DFT results

In₀.₅Al₀.₃₁₂₅Ga₀.₁₈₇₅As/In₀.₅Ga₀.₅As₀.₉₃₇₅P₀.₀₆₂₅ interface, pseudomorphic on InP(001); HSE06+SOC; band offset CBM(In₀.₅Ga₀.₅As₀.₉₃₇₅P₀.₀₆₂₅) − CBM(In₀.₅Al₀.₃₁₂₅Ga₀.₁₈₇₅As): -0.258 eV; band offset VBM(In₀.₅Al₀.₃₁₂₅Ga₀.₁₈₇₅As) − VBM(In₀.₅Ga₀.₅As₀.₉₃₇₅P₀.₀₆₂₅): -0.158 eV; computed bandgap of In₀.₅Al₀.₃₁₂₅Ga₀.₁₈₇₅As: 1.114 eV; computed bandgap of In₀.₅Ga₀.₅As₀.₉₃₇₅P₀.₀₆₂₅: 0.698 eV
Zn₀.₅₆₂₅Mg₀.₄₃₇₅S₀.₁₂₅Se₀.₈₇₅/Hg₀.₂₅Zn₀.₇₅S₀.₈₇₅Te₀.₁₂₅ interface, pseudomorphic on GaAs(001); HSE06+SOC; band offset CBM(Hg₀.₂₅Zn₀.₇₅S₀.₈₇₅Te₀.₁₂₅) − CBM(Zn₀.₅₆₂₅Mg₀.₄₃₇₅S₀.₁₂₅Se₀.₈₇₅): -0.672 eV; band offset VBM(Zn₀.₅₆₂₅Mg₀.₄₃₇₅S₀.₁₂₅Se₀.₈₇₅) − VBM(Hg₀.₂₅Zn₀.₇₅S₀.₈₇₅Te₀.₁₂₅): -0.408 eV; computed bandgap of Zn₀.₅₆₂₅Mg₀.₄₃₇₅S₀.₁₂₅Se₀.₈₇₅: 2.839 eV; computed bandgap of Hg₀.₂₅Zn₀.₇₅S₀.₈₇₅Te₀.₁₂₅: 1.758 eV
Al0.625Ga0.375N/Al0.375Ga0.625N on GaN(0001); HSE06+SOC; band offset CBM(Al₀.₃₇₅Ga₀.₆₂₅N) − CBM(Al₀.₆₂₅Ga₀.₃₇₅N): -0.325 eV; computed bandgap of Al₀.₆₂₅Ga₀.₃₇₅N: 4.31 eV; computed bandgap of Al₀.₃₇₅Ga₀.₆₂₅N: 3.88 eV
Al₀.₀₆₂₅Ga₀.₉₃₇₅As₀.₅Sb₀.₅/InₓAl₁₋ₓAs (x = 0.0625) interface, pseudomorphic on InP(110); HSE06+SOC; band offset CBM(In₀.₀₆₂₅Al₀.₉₃₇₅As) − CBM(Al₀.₀₆₂₅Ga₀.₉₃₇₅As₀.₅Sb₀.₅): 0.229 eV; band offset VBM(Al₀.₀₆₂₅Ga₀.₉₃₇₅As₀.₅Sb₀.₅) − VBM(In₀.₀₆₂₅Al₀.₉₃₇₅As): 0.757 eV; computed bandgap of Al₀.₀₆₂₅Ga₀.₉₃₇₅As₀.₅Sb₀.₅: 0.810 eV; computed bandgap of In₀.₀₆₂₅Al₀.₉₃₇₅As: 1.80 eV